We ran HSE06 on tetragonal FeBi2(101) in I4/mcm (4.4 Å thick) and found that its work function Φ is 3.83 eV.
We ran MS-B86bl on the (10-10) surface of CaMgPt2Al2 in P-3m1 (11.4 Å film) and found that its work function Φ is 4.25 eV.